With r2SCAN+rVV10, we obtain for C2H4K2N2O5 (P21/c) a volume of the conventional unit cell of 684.0 Å³, a number of atoms in the cell of 60 and a volume per atom of 11.40 Å³.
With DFT (PBEsol), we obtain for Ga4AlBN4Sb2 (Cm) a unit cell volume of 346.2 Å³, a number of atoms in the cell of 24 and a volume per atom of 14.42 Å³.
With DFT (PBEsol), we obtain for InNiRuZr (F4̄3m) a conventional cell volume of 255.0 Å³ and a number of formula units Z of 4.
With WC, we obtain for Hg3SnSe3Te (Amm2) a conventional cell volume of 395.7 Å³ and a number of atoms in the cell of 16.
Calculations on HfTa3Ga4Sb4 (I4mm) with PET-MAD-S 1.6 (machine-learned potential) yield a conventional cell volume of 472.1 Å³, a number of atoms in the cell of 24 and a volume per atom of 19.67 Å³.
Calculations on Cd2P3I (C2/c) with revPBE yield a unit-cell volume (24 atoms) of 610.7 Å³.
Calculations on ordered Mg₀.₅Hg₀.₅Te (Amm2) with SevenNet-0 (machine-learned potential) yield a volume of the conventional unit cell (32 atoms) of 1141 Å³.
With DFT (r2SCAN), we obtain for TlBa2NpO6 (C2/m) a cell volume V (20 atoms) of 367.4 Å³.
Calculations on Fe5CdO8 (F-43m) with DFT (PBE) yield a unit cell volume (56 atoms) of 641.9 Å³.
With MS2, we obtain for 2H-Si₀.₅Ge₀.₅ a unit cell volume (4 atoms) of 85.65 Å³.
With OFR2, we obtain for Ti2WSi2 (P4/mbm) a cell volume (10 atoms) of 145.2 Å³.
Calculations on InPd₆Ba₁₂ (Im3̄) with DFT (r2SCAN) yield a unit cell volume of 1514 Å³ and a number of atoms in the cell of 38.
With PET-OMAD-S (machine-learned potential), we obtain for ScMgNO (P4/mmm) a unit cell volume (Z = 1) of 41.88 Å³ and a volume per atom of 10.47 Å³.
Calculations on V₄SrCs₂O₁₂ (P4/mmm) with DFT (r2SCAN) yield a conventional cell volume of 352.1 Å³ and a number of formula units Z of 1.
With DFT (r2SCAN), we obtain for Sr3Ca3Ag4Zn2 (C2/m) a unit cell volume of 652.1 Å³, a number of atoms in the cell of 24 and a volume per atom of 27.17 Å³.
Calculations on RhNaGeO₄ (P2₁/m) with DFT (r2SCAN) yield a cell volume V (Z = 2) of 169.4 Å³.